| Formula | Space group | Method | Result |
|---|---|---|---|
| HoMn2Si2 | I4/mmm, #139 | r²SCAN | non-4f contribution to the total magnetic moment 0.00 μB per formula unit |
| TbNi4Cd | F-43m | r²SCAN | non-4f contribution to the total magnetic moment 0.64 μB per formula unit; μ₀M (excl. 4f moments) 0.088 T; Fermi-level spin polarization in percent (4f moments excluded) -32 |
| Nd3ReO7 | Cmcm, #63 | r²SCAN | non-4f contribution to the total magnetic moment 0.00 μB per formula unit |
| bcc neodymium | - | r²SCAN | non-4f contribution to the total magnetic moment 0.50 μB per formula unit; μ₀M (excl. 4f moments) 0.16 T; Fermi-level spin polarization in percent (4f moments excluded) 21 |
| CrB-type NdGa | - | r²SCAN | non-4f contribution to the total magnetic moment 0.28 μB per formula unit; μ₀M (excl. 4f moments) 0.063 T; Fermi-level spin polarization in percent (4f moments excluded) 40 |
| Dy3CoGaS7 | P6_3, #173 | r²SCAN | non-4f contribution to the total magnetic moment 0.00 μB per formula unit |
| Tm3Al2 | P4_2/mnm, #136 | r²SCAN | non-4f contribution to the total magnetic moment 0.00 μB per formula unit |
| T′-phase samarium copper oxide | - | r²SCAN | non-4f contribution to the total magnetic moment 0.00 μB per formula unit |
| Er6Mn23 | Fm-3m, #225 | r²SCAN | non-4f contribution to the total magnetic moment 34.83 μB per formula unit; μ₀M (excl. 4f moments) 0.80 T; Fermi-level spin polarization in percent (4f moments excluded) 77 |